Calculated properties

Calculations on melilite-type Ho2Be2SiO7 with r2SCAN meta-GGA yield a F_vib including zero-point energy at 50 K of 90 meV/atom, a F_vib including zero-point energy at 100 K of 89 meV/atom, a F_vib including zero-point energy at 200 K of 82 meV/atom, a F_vib including zero-point energy at 298 K of 70 meV/atom, a F_vib including zero-point energy at 600 K of 0.0 meV/atom and a F_vib including zero-point energy at 1000 K of -143 meV/atom.
With r2SCAN+rVV10, we obtain for Sn4SF6 in Cmc21 a calculated minimum direct band gap with spin-orbit coupling of 2.60 eV.
With r2SCAN meta-GGA, we obtain for magnesium metaborate in C2/c an energy above the convex hull of 34 meV/atom, a cohesive energy of the solid of 6.36 eV/atom and a ρ of 3.33 g cm⁻³.
Calculations on Th3Ni4Ge4 in Immm with r2SCAN meta-GGA yield a total magnetic moment per atom of 0.00 μ_B/atom.
With r2SCAN meta-GGA, we obtain for Ni6SnSe2 in I4mm a calculated band gap with SOC of 0.00 eV.
Calculations on AgTi3S6 in P-31c with r2SCAN meta-GGA yield a N(EF) of 0.41 per eV per atom.
With r2SCAN meta-GGA, we obtain for a self-trapped electron in SrCuSF in P4/nmm (remark: no self-trapped carrier was found) a self-trapping energy EST of 0.00 eV.
With r2SCAN+rVV10, we obtain for yttrium bismuthide in P63/mmc an Im ε_inter at ħω = 0.5 eV of 11, an Im ε_inter at ħω = 0.75 eV of 14, an Im ε_inter at ħω = 1 eV of 13, an Im ε_inter at ħω = 1.25 eV of 11, an Im ε_inter at ħω = 1.5 eV of 9.5 and an Im ε_inter at ħω = 2 eV of 11.
With r2SCAN meta-GGA, we obtain for Ta2Nb5Ir in I4/mmm a real relative permittivity (n² − k²) at 633 nm of -7.0 and an imaginary part of the dielectric function at 633 nm of 30.
With r2SCAN+rVV10, we obtain for RbK2Tl3Br6 in C2/m an average QTAIM atomic volume of Rb of 28.5 Å³, an average QTAIM atomic volume of K of 22.1 Å³, an average QTAIM atomic volume of Tl of 33.6 Å³ and an average QTAIM atomic volume of Br of 43.8 Å³.
Calculations on C11H9BrN2O2 in P-1 with r2SCAN+rVV10 shifted to the HSE06 gap yield a long-wavelength limit of the optical refractive index n∞ of 1.85, an ε_inf of 3.41, a refractive index n (λ = 589 nm) of 1.92, a long-wavelength birefringence of 0.535, a birefringence at a wavelength of 589 nm of 0.640 and an Abbe coefficient of 16.
When unstrained Sc2O3 (cubic, Ia-3) is measured, the band gap is 6.0 eV. With HSE06 hybrid DFT, we obtain for Sc2O3 in R-3 (on the lattice of In2O3) a calculated band-gap energy of 5.57 eV.
With G0W0+BSE, we obtain for C4H16Cl6N2Pt in Immm (-2.4% uniaxial strain along [100]) a lowest optically allowed excitonic transition energy of 4.097 eV.
Calculations on GaAl5P4As2 in Cm (-1% isotropic strain within the (001) plane) with DFT (PBEsol) yield a V/N of 20.9 A^3/atom.
Calculations on SrGdCoO4 in I4mm with r2SCAN+U yield a modulus of the gadolinium nuclear quadrupole coupling e²Qq/h of 424 MHz, a highest-frequency Gd NQR line of 212 MHz, a cobalt electric field gradient (Vzz) of -0.95 ×10²¹ V/m², an EFG asymmetry parameter η at the Co site of 0.19, a modulus of the cobalt nuclear quadrupole coupling e²Qq/h of 9.66 MHz and a highest-frequency Co NQR line of 2.06 MHz.
Calculations on Li2MgW2O8 in P-1 with r2SCAN shifted to the HSE06 gap yield a long-wavelength limit of the optical refractive index n∞ of 2.06, an ε_inf of 4.24, a refractive index n (λ = 589 nm) of 2.11, a long-wavelength birefringence of 0.108, a birefringence at a wavelength of 589 nm of 0.121 and an Abbe coefficient of 31.